Calculated properties

We ran r2SCAN on the 121Sb Mössbauer spectrum of Ca2Pd4AuSb3 (P-4m2) and found that its average isomer shift relative to InSb is 1.24 mm/s.
We ran r2SCAN+rVV10 on antimony-121 Mössbauer spectra of Y2ScSb3 (C2/m) and found that its average isomer shift relative to InSb is 1.39 mm/s.
When antimony-121 Mössbauer spectra of Sr3Ag6Sb5 (Pmmn) is calculated with r2SCAN+rVV10, the average isomer shift relative to InSb is 0.32 mm/s.